Simulation summary

GaNi2V2 (No. 65) / DFT (r2SCAN) / bare plasma frequency ω_pl: 3.31 eV / root-mean-square Fermi velocity: 2.82 ×10⁵ m/s / product of electrical resistivity ρ and carrier mean free path λ: 14.0 ×10⁻¹⁶ Ω m² / ω_p,min: 2.21 eV / largest principal value of ω_p: 4.07 eV / ρ × λ (best axis): 9.92 ×10⁻¹⁶ Ω m²
As2OSr3 (No. 55) / r2SCAN+rVV10 shifted to the HSE06 gap / theoretical absorption edge offset above E_g: 0.40 eV / lowest photon energy with direct absorption coefficient α_dir ≥ 10 μm⁻¹: 3.20 eV / optical absorption coefficient for vertical transitions at a wavelength of 589 nm: 8.1 per μm / theoretical maximum power conversion efficiency of a 0.5 μm thick solar cell from direct absorption: 21.4 %
NiGe2 (nickel digermanide) (No. 225), point defect C_i^0, supercell size: 24 atoms, chemical potential limit: Ni-rich / DFT (r2SCAN) / formation energy E_f: 4.1 eV
AgInMgPt (No. 216), lattice parameters set to MgPtCuIn values / DFT (r2SCAN) (remark: doubtful: two programs disagree under PBEsol) / λ: 0.302
Pb3SSeTe (No. 12), +2.4% equibiaxial strain in (100), other strain components zero / r2SCAN+rVV10 (remark: doubtful) / m_h* (harmonic average over directions): 0.158 m₀
AlC2N4Na (No. 60) / r2SCAN shifted to the HSE06 gap / n_∞: 1.89 / high-frequency dielectric constant: 3.56 / real refractive index (589 nm): 1.92 / optical anisotropy Δn in the long-wavelength limit: 0.624 / 589 nm birefringence: 0.671 / Abbe coefficient: 34
(310) Br4Er4Os surface (No. 15) / DFT (r2SCAN) / surface energy γ: 0.2 J/m²
Pt2S3Se (No. 12), electrons / HSE06 + SOC / maximum PF/τ at 300 K with a Seebeck coefficient of at least 100 μV/K in magnitude: 20 ×10¹⁰ W/(m K² s)
Ba2LaNb0.25Bi0.75O6 (C2/m), random alloy / DFT (r2SCAN) / average Nb–O nearest-neighbor distance: 2.01 Å / average Bi–O nearest-neighbor distance: 2.11 Å
O14PtSi2Sr8 (No. 5), point defect Al_Si, in the growth regime where the defect forms most readily / r2SCAN with HSE06 band edges (remark: further charges may be stable) / defect formation energy ΔH_D,q (q = -1, E_F = E_V): 1.19 eV
Ag2Ca4Pt (No. 166) / DFT (r2SCAN) / Fermi-level DOS projected onto Ca 3d orbitals (per eV per Ca atom): 0.54 / Fermi-level DOS projected onto Pt 5d orbitals (per eV per Pt atom): 0.074 / Fermi-level DOS projected onto Ag 4d orbitals (per eV per Ag atom): 0.019
TaSb2 (tantalum diantimonide) (No. 12), 121Sb Mössbauer spectrum / DFT (r2SCAN) / mean isomer shift δ with respect to InSb: 0.35 mm/s
BiHfRh (No. 216) / DFT (r2SCAN) / average net Bader charge per Hf atom: 1.66 e / average net Bader charge per Rh atom: -1.39 e / average net Bader charge per Bi atom: -0.27 e
Mg2V2O7 (C2/m) / DFT (r2SCAN) / energy above the ground-state hull: 14 meV atom⁻¹ / cohesive energy per atom: 5.74 eV/atom / mass density: 3.29 g/cm3 [measured: Mg2V2O7 (triclinic, P-1): density = 3.1 g/cm³]
CaB4O7 (Cmcm), +1.2% biaxial strain in the (001) plane / DFT-PBEsol / cell volume per atom: 8 Å^3/atom
zinc blende gallium monophosphide, (Mg_Ga + V_P) complex / hybrid DFT (HSE06) (remark: v_P can rearrange into a lower defect) / pairing energy for Mg_Ga^-1 + V_P^+3 → (Mg_Ga–V_P)^+2 (positive means attraction): 1.31 eV / pairing energy for Mg_Ga^-1 + V_P^+1 → (Mg_Ga–V_P)^0 (positive means attraction): 1.05 eV / pairing energy for Mg_Ga^-1 + V_P^0 → (Mg_Ga–V_P)^-1 (positive means attraction): 0.91 eV / pairing energy for Mg_Ga^-1 + V_P^-1 → (Mg_Ga–V_P)^-2 (positive means attraction): 0.30 eV / pairing energy for Mg_Ga^-1 + V_P^-2 → (Mg_Ga–V_P)^-3 (positive means attraction): 0.19 eV
Al2GeMn2Ru (No. 123) / DFT (r2SCAN) / E_form: -0.4 eV/atom
Bi2ZnFeO6 (R3) / r2SCAN+U / C11: 227 GPa / C12: 128 GPa / C13: 66.9 GPa / C33: 143 GPa / C44: 42.4 GPa / C14: 12.3 GPa
InPd4SnY2 (No. 164) / DFT (r2SCAN) / bare plasma frequency ω_pl: 4.95 eV / root-mean-square Fermi velocity: 5.76 ×10⁵ m/s / product of electrical resistivity ρ and carrier mean free path λ: 12.5 ×10⁻¹⁶ Ω m² / ω_p,min: 3.49 eV / largest principal value of ω_p: 5.53 eV / ρ × λ (best axis): 10.4 ×10⁻¹⁶ Ω m²
Ti2MoRu (P4/mmm) / DFT (r2SCAN) / C_abs/V of a small sphere in water (400–700 nm): 9.6 μm²/μm³ / C_abs/V of a small sphere in water (700–1350 nm): 5.6 μm²/μm³
As2CsInMg (No. 12) / r2SCAN+rVV10 shifted to the HSE06 gap / theoretical absorption edge offset above E_g: 0.07 eV / lowest photon energy with direct absorption coefficient α_dir ≥ 10 μm⁻¹: 2.65 eV / optical absorption coefficient for vertical transitions at a wavelength of 589 nm: 6.2 per μm / theoretical maximum power conversion efficiency of a 0.5 μm thick solar cell from direct absorption: 30.4 %
Br2Cl2Hf (No. 13) / r2SCAN+D3(BJ) (remark: doubtful: two programs disagree under rev-vdW-DF2) / cell parameter a: 6.299 Å / unit cell dimension b: 7.920 Å
ScSn2YZn2 (No. 194) / DFT (r2SCAN) / yttrium 4d occupation number per atom: 2.6 / Y 4d-band center vs. E_F (occupied states): -2.59 eV / scandium 3d occupation number per atom: 1.9 / Sc 3d-band center vs. E_F (occupied states): -1.99 eV / zinc 3d occupation number per atom: 9.9 / Zn 3d-band center vs. E_F (occupied states): -8.01 eV
BiCaLa2O6 (No. 146) / DFT (r2SCAN) / linear pressure coefficient of E_g: 0.4 meV/GPa / theoretical hydrostatic deformation potential of the gap (dE_g/dlnV): -0.03 eV / theoretical rate of change of the minimum vertical gap with the natural logarithm of volume: -0.37 eV / slope of ln(magnetic moment) vs. ln(volume): 0.21 / bulk modulus: 86.9 GPa
Si0.8Sr0.2O1.8/SiGe gate stack / DFT (r2SCAN) (remark: a learned potential made the glass; this method failed its lab check) / gate dielectric density: 2.600 g/cm3 / ε_∞ of the gate dielectric: 2.250
BaHgO2 (No. 166), for T = 600 K / DFT (r2SCAN) / percentage ratio of third-order to harmonic forces under classical thermal sampling: 29 / four-phonon share of heat-carrying phonon scattering in per cent: 23 / coherence contribution to lattice thermal conductivity in percent: 5
GaIn2Se8Tl5 (No. 111) / r2SCAN+rVV10 / thallium 6s occupation number per atom: 1.7 / occupied Tl 6s band center relative to the valence band maximum: -5.00 eV / thallium 6p occupation number per atom: 1.1 / indium 5s occupation number per atom: 1.0 / occupied In 5s band center relative to the valence band maximum: -6.10 eV / indium 5p occupation number per atom: 1.6
InMg16Sr2 (No. 160) / DFT (r2SCAN) / average net Bader charge per Sr atom: 1.28 e / average net Bader charge per In atom: -2.13 e
H6Na2O6Ru (No. 147) / r2SCAN+rVV10 / electron effective mass for density of states calculations: 13 m₀ / effective density of states for electrons at T = 300 K: 1.1e+21 per cm³ / energy of the next same-spin conduction band above the lowest conduction band: 0.00 eV / effective hole mass: 13 m₀ / hole DOS mass m_dh: 13 m₀ / effective density of states in the valence band at 300 K: 1.2e+21 per cm³
AgAlIrNb (No. 131) / OFR2 / cell volume per atom: 16 Å^3/atom
Mg6PdRh2 (No. 164) / MACE-MPA-0 (machine-learned potential) / lowest q = 0 optical phonon frequency ν_opt (minus sign if imaginary): 72.51 cm^-1
MnRuSi2 (No. 4), double counting: fixed, bands: pbesol, kelvin: 600 / PBEsol+DMFT at 600 K with a fixed double counting, paramagnetic / band gap of the paramagnetic state from DMFT: 0.0 eV / DMFT mass enhancement 1/Z: 2.20 / coefficient of the T-linear electronic heat capacity per formula unit in DMFT: 20.5 mJ/(mol K²) / largest dynamically screened local magnetic moment along a single axis in the paramagnetic phase (DMFT): 1.20 μB / largest unscreened (instantaneous) local moment along one axis within DMFT: 2.21 μB